r2SCAN+SOC predicts that electron carriers in Hg2AgBS4 in Pmn21 has a thermopower at 300 K for a doping level of 1e+18 cm⁻³ of -251 uV/K, a thermopower at 300 K for a doping level of 1e+19 cm⁻³ of -94 uV/K and a thermopower at 300 K for a doping level of 1e+20 cm⁻³ of -27 uV/K. PBEsol+DMFT predicts that PdFeS2 in P-6m2 has a maximum dynamically screened moment of a d shell in the paramagnetic state of 0.606 μB, a largest instantaneous d-electron local moment of 1.785 μB and an effective mass enhancement of 1.563. r²SCAN gives MnTiSc2Si2 in P-4m2 an EFG Vzz (Si) of 1.23 ×10²¹ V/m² and a η of the EFG at Si of 1. HSE06 predicts that Ta on Mg's site in MgZn7Se8 in F-43m (remark: further charges may be stable) has an E(3+/2+) - E_VBM of 0.41 eV, an E_CBM - E(3+/2+) of 2.08 eV, an E(2+/+) - E_VBM of 0.96 eV and an E_CBM - E(2+/+) of 1.53 eV. r²SCAN gives Y2ScPtGa3Ge2 in Amm2 an interband ε2 at 0.5 eV of 39, an interband ε2 at 0.75 eV of 21, an interband ε2 at 1 eV of 15, an interband ε2 at 1.25 eV of 24, an interband ε2 at 1.5 eV of 25 and an interband ε2 at 2 eV of 21. r2SCAN+rVV10 shifted to the HSE06 gap gives C10H10N4 in P21212 a static refractive index n(0) of 1.79, a high-frequency dielectric constant ε∞ of 3.21, a n(589 nm) of 1.83, a long-wavelength refractive-index anisotropy of 0.363, a birefringence Δn at 589 nm of 0.410 and a Vd of 25. r2SCAN+SOC predicts that ureyite (CrNaSi2O6) has a spin magnetization of 0.33 T. r²SCAN predicts that Au2PdLa5 in Pbam has a Drude plasma energy ħΩ_p of 2.35 eV, a root-mean-square Fermi velocity of 2.47 ×10⁵ m/s, a product of electrical resistivity ρ and carrier mean free path λ of 24.0 ×10⁻¹⁶ Ω m², a smallest intraband plasma frequency of 2.04 eV, a ħω_p (max) of 2.65 eV and a ρλ along the most favorable axis of 19.1 ×10⁻¹⁶ Ω m². r²SCAN predicts that InAl3SbAs3 in P3m1 has a formation energy per atom of -0.44 eV atom⁻¹. GLLB-SC gives SnMg2SiP4 in I-4 a hole effective mass (harmonic mean over directions) of 0.587 m_e. r²SCAN predicts that Al2PdCo in P4/mmm has a net magnetic moment μ of 0.28 Bohr magnetons per atom. r2SCAN+U predicts that UFeBa2O6 in Fm-3m has an energy above hull (E_hull) of 0.0 meV per atom and a volumetric mass density of 7.50 g/cc.